1. Si4GeC3 (space group P-43m): PW91 volume of the conventional unit cell 103.5 Å³, number of atoms in the cell 8
2. monoclinic ordered Sn₀.₄Ge₀.₆Te (space group Cm): PBEsol volume of the conventional unit cell (20 atoms) 561.5 Å³, volume per atom 28.08 Å³